Simulation summary

Formula  Space group  System  Method  Remark  Result
HgTe₅Zn₄  P2₁, no. 4  -  r2SCAN+rVV10  -  mean atomic volume 29.3 Å³ per atom
CdSe₂Te₃Zn₄  R3m, no. 160  -1% strain applied along the [11̄00] axis  HSE06 hybrid DFT  -  a-axis length 4.245 Å; lattice constant c 52.79 Å; calculated density 5.492 g/cc; ⟨dNN⟩ 2.572 Å; minimum first-shell distance around Te 2.631 Å; longest Te bond length in the first coordination shell 2.804 Å
InNi₄U(100)  F4̄3m, no. 216  -  r2SCAN meta-GGA  -  DFT-r2SCAN adsorption energy of atomic hydrogen -0.55 eV; DFT-r2SCAN adsorption energy of atomic oxygen -1.48 eV; E_ads(H) − E_ads(O) (r2SCAN) 0.93 eV
WC-type BRu  -  -  r2SCAN meta-GGA  -  plasma frequency along the a axis 6.8 eV; Drude plasma energy ħω_p in the c direction 3.8 eV
tialite (Al₂O₅Ti)  -  Fe incorporated on the Ti sublattice (Fe_Ti), 1 in every 6 substituted  r2SCAN+rVV10  -  substitution energy 6.12 eV
AuCu₄Ga₂  Immm, no. 71  -  r2SCAN meta-GGA  -  electronic density of states at the Fermi level N(EF) 0.31 per eV per atom
InAl2As3  Cc  In vacancy  r2SCAN+rVV10 with HSE06 band edges  further charges may be stable  no-phonon line energy for hole trapping by the defect in charge state 0 1.21 eV; relaxation energy for hole capture in charge state 0 0.29 eV; average phonon energy for hole capture in charge state 0 22 meV; Huang–Rhys factor (lower bound) for hole capture in the 0 charge state 13.2; classical hole capture barrier (q = 0) 0.74 eV; emission peak energy for radiative hole capture in charge state 0 0.92 eV
LaYV2O8  I-4m2  -  HSE06 hybrid DFT  -  calculated minimum direct band gap 4.54 eV; calculated E_gap with SO coupling 4.54 eV